Simulation summary

At the DFT (r2SCAN) level, Ag5Sb in C2/m shows a stiffness matrix element C11 of 118 GPa, a stiffness matrix element C12 of 77.6 GPa, a stiffness matrix element C13 of 68.9 GPa, a stiffness matrix element C22 of 105 GPa, a stiffness matrix element C23 of 73.7 GPa and a stiffness matrix element C33 of 133 GPa.
At the DFT (r2SCAN) level, FeIO6Pb in P312 shows a mean Fe spin moment together with the spin it induces in its surroundings of 5 Bohr magnetons.
According to DFT (r2SCAN), BaAu4Sn4 in C2/m has an ωp of 4.27 eV, a vF,rms of 6.33 ×10⁵ m/s, a ρλ of 18.6 ×10⁻¹⁶ Ω m², a smallest intraband plasma frequency of 3.31 eV, a plasma frequency along the direction where it is highest of 5.01 eV and a ρλ along the most favorable axis of 13.3 ×10⁻¹⁶ Ω m².
At the rVV10 level, In2TeSe in P-6m2 (remark: without LO-TO splitting) shows a top zone-centre optical mode of 199 cm⁻¹.
According to HSE06 + SOC, electrons in CdZnSe2 in I-42d has a maximum power factor divided by relaxation time at 300 K of 1.4 ×10¹⁰ W/(m K² s), a maximum power factor divided by relaxation time at 600 K of 3.9 ×10¹⁰ W/(m K² s) and a maximum power factor divided by relaxation time at 900 K of 6.9 ×10¹⁰ W/(m K² s).
According to DFT (r2SCAN), C3Ta2Y2 in C2/m has a D(EF) with spin-orbit interaction of 0.43 per eV per atom and an atomisation energy per atom including spin-orbit effects of 7.19 eV atom⁻¹.
According to r²SCAN+rVV10, As2Cs3S4 in C2/c has a cohesive energy of the solid of 3.22 eV atom⁻¹ and a theoretical density of 3.67 g/cm³.
At the r²SCAN+rVV10 level, C4H10N4Si in P21 shows a mean Bader atomic volume of silicon of 4.4 Å^3, a mean Bader atomic volume of carbon of 13.3 Å^3, a mean Bader atomic volume of nitrogen of 14.1 Å^3 and a mean Bader atomic volume of hydrogen of 7.0 Å^3.